Simulation summary

When MgCoPtSi2 (C2/m) (1/1 SL) is calculated with PBEsol, the V/N is 15.1 Å³ per atom.
When indium trihydroxide (In(OH)3) (R-3) is calculated with AM05, the V/N is 8.9 Å³ per atom.